We ran MACE-MPA-0 (machine-learned potential) on In4SbAsBi2 (I-4, tetragonal) and found that its softest optical mode frequency at q = 0 (negative if unstable) is 34.75 cm-1.

We ran HSE06 on tantalum niobium oxide (TaNb2O6) (P42/mnm, tetragonal) and found that its computed smallest direct band-gap energy Eg,dir is 0.75 eV, its ρ_calc is 7.21 g/cm^3 and its energy relative to competing phases is 49 meV per atom.